## CdRu4SnTa2 (space group No. 141), temperature: 300
Boltzmann equation in PET-MAD, on a structure that the potential relaxed and DFT didn't results
remark: without scattering by electrons
bb component of the lattice thermal conductivity tensor at room temperature (BTE with MLIP force constants): 14.62 W m⁻¹ K⁻¹
lattice contribution to the c-axis thermal conductivity at room temperature from Boltzmann transport theory with a machine learning potential (MLP): 14.21 W m⁻¹ K⁻¹